At the r2SCAN meta-GGA level, Ag2ScGaS4 [I-42m] shows an E_f of -0.94 eV atom⁻¹.